Calculated properties

| Formula | Space group | Functional | Remark | Result |
|---|---|---|---|---|
| tetragonal Ho2Th2SiSe3 | #123 | r2SCAN | - | volume of the unit cell 202.0 Å³; number of formula units Z 1 |
| ilmenite-type NiMnO3 | R-3 | r2SCAN | - | volume of the unit cell (hexagonal axes, Z = 6) 279.0 Å³; volume per atom 9.300 Å³ |
| tetragonal Cs2HgSnSe4 | #82 | r2SCAN | - | volume of the unit cell (Z = 2) 586.2 Å³ |
| CuNbMo14 | Cmmm | r2SCAN | - | volume of the unit cell 500.1 Å³; number of atoms in the cell 32; volume per atom 15.63 Å³ |
| Mg5HgSe4Te2 | P3m1 | r2SCAN+rVV10 | - | volume of the unit cell (12 atoms) 345.5 Å³ |
| La5Pt6 | Cmmm | r2SCAN | - | volume of the unit cell (Z = 2) 544.9 Å³; volume per atom 24.77 Å³ |
| orthorhombic Mg2Au2Ga | #71 | PET-MAD-S 1.6 (machine-learned potential) | - | volume of the unit cell 187.9 Å³; number of formula units Z 2 |
| triclinic MnGa7Ta8F48 | #1 | PBE0 | - | volume of the unit cell 1280 Å³; number of atoms in the cell 64 |
| rhombohedral CsEr6CI12 | #148 | r2SCAN+rVV10 | - | volume of the unit cell (hexagonal axes) 2126 Å³; number of formula units Z 3; volume per atom 35.43 Å³ |
| orthorhombic Tl2AgCuTe2 | #31 | r2SCAN+rVV10 | - | volume of the unit cell 316.3 Å³; number of formula units Z 2; volume per atom 26.36 Å³ |
| tetragonal ordered In0.5Al0.5S | #122 | HSE06 | - | volume of the unit cell (16 atoms) 400.5 Å³; volume per atom 25.03 Å³ |
| rhombohedral Rb3K3ZnF8 | #166 | r2SCAN | - | volume of the unit cell (hexagonal axes, Z = 3) 913.5 Å³ |
| PtGa4 | Ccce | r2SCAN | doubtful | volume of the unit cell 365.8 Å³; number of atoms in the cell 20; volume per atom 18.29 Å³ |
| Ba2Bi | I4/mmm | r2SCAN | - | volume of the unit cell (12 atoms) 545.8 Å³ |
| ThScCBi | P4/nmm | r2SCAN | - | volume of the unit cell 193.9 Å³; number of atoms in the cell 8; volume per atom 24.24 Å³ |
| tetragonal Cs2AuScBr6 | #139 | r2SCAN+rVV10 | - | volume of the unit cell 667.0 Å³; number of formula units Z 2 |
| hexagonal NdNi3Ga2 | #189 | PBE | - | volume of the unit cell (18 atoms) 282.1 Å³ |
| monoclinic Cd4Bi3SbO14 | #12 | PBEsol | - | volume of the unit cell (44 atoms) 595.1 Å³; volume per atom 13.53 Å³ |
| orthorhombic KLiAgI3 | #25 | PET-MAD-S 1.6 (machine-learned potential) | - | volume of the unit cell (Z = 1) 213.7 Å³; volume per atom 35.61 Å³ |
| GaAl3N4 | P-4m2 | r2SCAN | - | volume of the unit cell 85.27 Å³; number of atoms in the cell 8 |
| MgFeO2 | P4/mmm | PBEsol | - | volume of the unit cell (Z = 1) 39.29 Å³ |
| cubic Ca2PdPt | #225 | r2SCAN | - | volume of the unit cell (16 atoms) 336.2 Å³; volume per atom 21.01 Å³ |
| SnGe5 | C2/m | r2SCAN | - | volume of the unit cell (Z = 4) 593.4 Å³ |
| cubic Ca3SiN | #221 | LAK | - | volume of the unit cell (Z = 1) 110.8 Å³ |